Calculated properties

- O4SbSc (Cmmm), temperature: 600 K: r²SCAN 100 × F_cubic/F_harmonic at classical thermal displacements 18, percent 4-phonon contribution to τ⁻¹ of heat-carrying phonons 7, percentage contribution of tunneling to thermal conductivity 3
- CaHfN2 (R-3m): PBEsol formation energy from the elements -1.7 eV per atom
- Ba2Ag (I4/mmm): PBEsol atomic volume 40 Å^3/atom
- Ag8Ga2Sn (Imm2): r²SCAN σ_abs/V for a small spherical nanoparticle in water at λ = 400–700 nm 18 μm²/μm³, σ_abs/V for a small spherical nanoparticle in water at λ = 700–1350 nm 2.8 μm²/μm³
- Ni7PtSi8 (P-1): r²SCAN Si rms displacement from equilibrium along a, ⟨u_a²⟩^(1/2), at 298 K 0.070 angstrom, rms vibrational amplitude of Si in the b direction at 298 K 0.071 angstrom, rms vibrational amplitude of silicon in the c direction at 298 K 0.070 angstrom
- Fe4MgNiO8 (C2/m): r2SCAN+U shifted to the HSE06 gap static index of refraction (electronic only) 2.18, ion-clamped dielectric constant 4.74, real part of the complex refractive index at 589 nm 2.29, birefringence Δn at long wavelengths 0.055, birefringence Δn at 589 nm 0.069, direct absorption onset at α = 1 μm⁻¹ 3.23 eV
- AsIrS4 (C2/m), temperature: 300 K: r2SCAN+rVV10 lattice thermal conductivity along the a axis within a single 100 nm grain 4.1 W/mK, κ_L along b in a single 100 nm grain 21 W/mK, phonon thermal conductivity in the c direction inside one 100 nm grain 16 W/mK
- NiCo2O4 (nickel cobaltite) (Imma): r2SCAN+U bulk modulus divided by modulus of rigidity 2.71, speed of longitudinal sound waves 7.20 km s⁻¹, sound velocity v_T (shear mode) 3.58 km s⁻¹, average acoustic velocity 4.02 km s⁻¹, Debye characteristic temperature 568 K, amorphous limit of the lattice thermal conductivity 1.8 W/mK
- monoclinic Nb2O5(100) covered by hexagonal TaGe2(10-11): r2SCAN+rVV10 minimum distance across the interface d_min 1.88 angstrom, interface dipole (ID) -0.262 eV
- AlCdGaTi (Pmmm), SL with (m, n) = (1, 1): PBEsol electronic density of states near the Fermi level (within about 0.4 eV) 0.385 states/eV per atom, G_H 63.71 GPa, modulus of elasticity (Hill average) 159.2 GPa, ω_max(Γ) of the simulation cell 296.7 cm⁻¹, ν (Hill average) 0.250, longitudinal wave velocity of the polycrystalline aggregate 5.415 km s⁻¹
- Cs3PmSb2O6 (P-3m1): r²SCAN electron effective mass m* 1.60 m_0
- As4HgIn4Se (R3m), electrons as charge carriers: HSE06 with spin–orbit coupling Seebeck coefficient at 300 K and a carrier concentration of 1e+18 cm⁻³ -87 μV/K, Seebeck coefficient at 300 K and a carrier concentration of 1e+19 cm⁻³ -33 μV/K